DFT results

| Crystal | Symmetry | Functional | Result |
|---|---|---|---|
| Au2Cu2Pd | Cmc21 | r²SCAN | mean Bader charge (Pd) -0.09 e; mean Bader charge (Cu) 0.34 e; mean Bader charge (Au) -0.29 e |
| URbO3I | P21/m | r2SCAN+rVV10 | mean Bader charge (Rb) 0.88 e; mean Bader charge (U) 2.91 e; mean Bader charge (O) -1.06 e; mean Bader charge (I) -0.61 e |
| La3B2N3 | P2/m | r²SCAN | mean Bader charge (La) 1.74 e; mean Bader charge (B) 0.39 e; mean Bader charge (N) -2.00 e |
| Cu2NaRb3P2 | Pm | r2SCAN+rVV10 | mean Bader charge (Rb) 0.71 e; mean Bader charge (Na) 0.80 e; mean Bader charge (Cu) -0.10 e; mean Bader charge (P) -1.38 e |